Computed values

Formula & Space group & Functional & Conventional cell volume (hexagonal axes, 12 atoms) [Å³] \\
\hline
ordered Mg$_{0.5}$Zn$_{0.5}$Te$_{0.5}$Se$_{0.5}$ & R3m, rhombohedral & r2SCAN+rVV10 & 327.6 \\